Computed values

Formula; Space group; Method; Remark; Result
hexagonal TaZrN2; P-6m2; DFT-PBE; -; volume of the unit cell (Z = 1) 45.44 Å³
triclinic CoFeSr6C8; P-1; DFT-PBEsol; -; volume of the conventional unit cell (Z = 1) 279.3 Å³
Tl2MgFCl3; Immm; vdW-DF2; -; "conventional cell volume 362.9 Å³; number of atoms in the cell 14"
trigonal ordered Zr0.5Ti0.5NbMn4; P3m1; DFT-HSE06; doubtful: the cell isn't fully relaxed; "volume of the unit cell 153.9 Å³; number of atoms in the cell 12"
rhombohedral LaBN2; R-3m; DFT-PBE; -; "unit cell volume (hexagonal axes) 203.2 Å³; number of atoms in the cell 12"
tetragonal OsGaSr2O6; P4/mmm; DFT-r2SCAN; -; "volume of the conventional unit cell 120.5 Å³; number of formula units Z 1"
rhombohedral Sr2AsI; R-3m; DFT-r2SCAN; -; "conventional cell volume (hexagonal axes) 434.2 Å³; number of atoms in the cell 12"
orthorhombic Zn2Ag; Cmcm; DFT-r2SCAN; -; "unit cell volume 180.7 Å³; number of atoms in the cell 12"
cubic zirconium; Pm-3n; DFT-PBE; -; "unit cell volume 183.6 Å³; number of atoms in the cell 8"
rhombohedral TlNa2SbF6; R3; DFT-r2SCAN; -; "cell volume V (hexagonal axes) 491.7 Å³; number of formula units Z 3; volume per atom 16.39 Å³"
tetragonal CdBeGeO4; I-4; r²SCAN+D3(BJ); -; unit cell volume (14 atoms) 167.1 Å³
CoRu2Al3Ge2; P-1; DFT-r2SCAN; -; "unit cell volume 228.5 Å³; number of atoms in the cell 16"
Fe2NiSi; I4/mmm; DFT-r2SCAN; -; "volume of the unit cell 88.88 Å³; number of atoms in the cell 8"
rhombohedral Al3PdHf2; R-3m; OFR2; -; unit cell volume (hexagonal axes, 18 atoms) 299.3 Å³
monoclinic AlScIn2N4; Pm; PET-OMat-S (machine-learned potential); -; "cell volume V 113.8 Å³; number of formula units Z 1; volume per atom 14.23 Å³"
trigonal CrRbS2O8; P-3; DFT-r2SCAN; -; "unit-cell volume 165.9 Å³; number of atoms in the cell 12; volume per atom 13.82 Å³"
wurtzite CdSe; P63mc; Stillinger-Weber (force field); -; cell volume V (Z = 2) 110.7 Å³
tetragonal FeSb2O6; P42/mnm; r²SCAN+U; -; "unit cell volume 206.3 Å³; number of atoms in the cell 18"
tetragonal nickel manganite; P4122; r²SCAN+U; -; unit-cell volume (28 atoms) 296.5 Å³
monoclinic SnCs2Te4; C2; r²SCAN+rVV10; -; "cell volume V 665.1 Å³; number of atoms in the cell 14; volume per atom 47.51 Å³"
L12 Cu3Au; Pm-3m; DFT-r2SCAN; -; volume of the unit cell (Z = 1) 52.07 Å³
rhombohedral Ru13Ti8Ge7; R3m; DFT-r2SCAN; -; unit cell volume (hexagonal axes, Z = 3) 1168 Å³
tetragonal ordered TaVW0.5Mo0.5; P4mm; PET-OMat-S (machine-learned potential); -; "unit cell volume 95.06 Å³; number of atoms in the cell 6; volume per atom 15.84 Å³"
NiAs-type molybdenum mononitride; P63/mmc; PET-OMAD-S (machine-learned potential); -; "unit cell volume 39.11 Å³; number of formula units Z 2; volume per atom 9.776 Å³"